DFT results

Formula & Symmetry & Method & Result \\
\hline
CsY$_{2}$Br$_{7}$ & Cmmm, orthorhombic & SevenNet-l3i5 (machine-learned potential) & unit cell volume 751.3 Å³; number of atoms in the cell 20 \\
CuInMo2O8 & C2/m & r²SCAN & unit cell volume 804.0 Å³; number of formula units Z 4 \\
ZrSe & P6$_{3}$/mmc, hexagonal & PBEsol & unit cell volume 77.07 Å³; number of atoms in the cell 4; volume per atom 19.27 Å³ \\
CoNi2Al4 & C2/m & PET-OMat-S (machine-learned potential) & unit cell volume 183.8 Å³; number of formula units Z 2 \\